Simulation summary

Compound, Space group, Functional, Remark, Magnetic moment per formula unit [μB]
monoclinic Mo3Gd2O12, -, r²SCAN+U, the magnetic order is undecided, 14.00
rhombohedral Mo6CsTe7, R-3, r2SCAN meta-GGA, -, 0.00
SrTa4O8, Cm, r2SCAN meta-GGA, -, 0.00
tetragonal NiCoRu2, P4/mmm, DFT-LDA, another spin order may be lower, 1.30
Pb2Pa2O7, Fd-3m, r²SCAN+rVV10, -, 0.00
monoclinic TlTh2C2Te2, C2/m, r²SCAN+rVV10, -, 0.00
hexagonal Ga2Ta4C3, P6_3/mmc, r2SCAN meta-GGA, -, 0.00
orthorhombic NiAuLi4O5, Cmcm, PBE+U, -, 0.00
tetragonal Mn4BaO8, I4/m, PBE+U, other calculations of this phase find no net moment, 14.00
trigonal RbGeIO6, P312, r2SCAN meta-GGA, -, 0.00
monoclinic Sn3TlAuCs4, Cc, DFT (PBE), -, 0.00
YMnRuSi2, I-4m2, PBEsol+SOC, -, 2.67
monoclinic Mn5CaI12, C2/m, r²SCAN+U+rVV10, -, 5.00
NbVO5, Cmcm, r2SCAN meta-GGA, -, 0.00
rhombohedral CoV3Hf2, R-3m, r2SCAN meta-GGA, -, 0.00
Ru2Sm2O7 pyrochlore, -, r2SCAN meta-GGA, 4f moments left out; the magnetic order is undecided, 0.00
triclinic Ni3CdO4, P1, r2SCAN meta-GGA, another spin order may be lower, 0.50
BaMnBi2O8, C2/m, r2SCAN meta-GGA, another spin order may be lower, 3.0
hexagonal BeLiSb, P6_3mc, r²SCAN+rVV10, -, 0.00
In2SbP, R3m, r2SCAN meta-GGA, -, 0.00
triclinic Co8O17P4Cl3, P1, r²SCAN+U, the magnetic order is undecided, 5.00
tetragonal RuCaO3, I4/mcm, HSE06 hybrid DFT, -, 2.0
tetragonal GaLiSiO4, I-4, HSE06 hybrid DFT, -, 0.00
Na6Ag6ClF23, Cm, r2SCAN meta-GGA, -, 0.00
LuScV2O8, I-4m2, r2SCAN meta-GGA, -, 0.00
orthorhombic Ni3Co3FeMn, Pmm2, DFT (PBEsol), doubtful; another spin order may be lower, 10.45
cubic GaFe7, Fm-3m, HSE06 hybrid DFT, -, 20.73
tetragonal K4SiSe4, P4_2/nmc, r²SCAN+rVV10, -, 0.00
tetragonal Cr2La2O3S2, I4/mmm, rev-vdW-DF2+SOC, not the ground state, 7.50
monoclinic V2ZrHfO8, Pm, r2SCAN meta-GGA, another spin order may be lower, 2.00
orthorhombic V3BO6, Pnma, r²SCAN+U, -, 6.0
tetragonal Au5RhCr2, I4/mmm, rVV10, another spin order may be lower, 8.10